Computed values

[B3LYP] B11 Ba4 F1 O20 in No. 36: formation energy from the elements = -2.9 eV per atom
[optB86b-vdW] Nb1 W3 in No. 225 (remark: doubtful: it includes the strain energy of another functional's geometry): formation energy from the elements = -0.1 eV per atom
[HSEsol] GdAg15Al7[BO3(OH)](BO4)7 in P1: formation energy from the elements = -1.8 eV per atom
[MS1] CaTi2Cu3 in P4/mmm (remark: doubtful: it includes the strain energy of another functional's geometry): formation energy from the elements = 0.0 eV per atom
[r2SCAN+U] Cl1 Fe1 Li1 Mo1 O4 in No. 11: formation energy from the elements = -1.9 eV per atom
[SevenNet-0+D3(BJ) (machine-learned potential)] Ag2 Ba2 O2 S2 Zn1 in No. 139: formation energy from the elements = -1.5 eV per atom
[DFT (PBEsol)] Au2 Sn1 in No. 36: formation energy from the elements = -0.1 eV per atom
[hybrid DFT (HSE06)] red zinc diphosphide: formation energy from the elements = -0.3 eV per atom [observed: formation enthalpy = -0.3513 eV/atom (tetragonal, 298 K)]
[vdW-DF3-opt2] YNiAl in P-62m: formation energy from the elements = -0.6 eV per atom
[DFT (r2SCAN)] Ge1 Pb1 Sn2 in No. 187: formation energy from the elements = 0.1 eV per atom
[DFT (r2SCAN)] Ni1 Rh1 Sc2 in No. 123: formation energy from the elements = -0.8 eV per atom
[DFT (r2SCAN)] Li1 Na2 S4 V1 in No. 31: formation energy from the elements = -1.2 eV per atom
[DFT (r2SCAN)] As1 Ni3 P1 in No. 14: formation energy from the elements = -0.4 eV per atom
[r2SCAN+rVV10] K1 Te2 Y1 in No. 166: formation energy from the elements = -1.7 eV per atom
[DFT (LDA)] In2Al2GaP4As in Imm2 (remark: doubtful: it includes the strain energy of another functional's geometry): formation energy from the elements = -0.4 eV per atom
[DFT (r2SCAN)] Cu2 Sr1 in No. 191: formation energy from the elements = 0.0 eV per atom